Calculated properties

crystal & space group & functional & result \\
\hline
PbCd2SSe2 & P-3m1 & PET-MAD-S 1.6 (machine-learned potential) & unit-cell volume 143.9 Å³; number of atoms in the cell 6 \\
orthorhombic Ba2SiS4 & Pnma, orthorhombic & r2SCAN+rVV10 & unit-cell volume 725.8 Å³; number of atoms in the cell 28 \\
monoclinic Sn3Ge3Se4Te2 & Cm, monoclinic & DFT (r2SCAN) & unit-cell volume 664.5 Å³; number of formula units Z 2 \\
tetragonal Mg2Sc2Pd intermetallic & I4/mmm, tetragonal & DFT (r2SCAN) & unit-cell volume (10 atoms) 212.1 Å³ \\
cubic Rn & Im-3m, cubic & r2SCAN+rVV10 & unit-cell volume (2 atoms) 127.9 Å³ \\
orthorhombic magnesium gallium fluoride (MgGaF5) & Immm, orthorhombic & DFT (r2SCAN) & unit-cell volume (Z = 2) 171.8 Å³; volume per atom 12.27 Å³ \\
orthorhombic In4BSb5 & Imm2, orthorhombic & DFT (r2SCAN) & unit-cell volume (20 atoms) 624.7 Å³ \\
tetragonal OsBrF5 & P4/n, tetragonal & DFT (r2SCAN) & unit-cell volume 254.2 Å³; number of atoms in the cell 14 \\
trigonal CaMg5Bi3 intermetallic & P-3m1, trigonal & DFT (r2SCAN) & unit-cell volume (18 atoms) 517.7 Å³ \\
monoclinic lutetium sulfide (Lu3S4) & C2/m, monoclinic & hybrid DFT (HSE06) & unit-cell volume 317.6 Å³; number of atoms in the cell 14; volume per atom 22.69 Å³ \\
orthorhombic ordered Ca0.5Sr0.5SnSe3 & Imm2, orthorhombic & DFT-PBEsol & unit-cell volume (20 atoms) 550.0 Å³; volume per atom 27.50 Å³ \\
α-Ti & P63/mmc & WC & unit-cell volume (2 atoms) 33.50 Å³ \\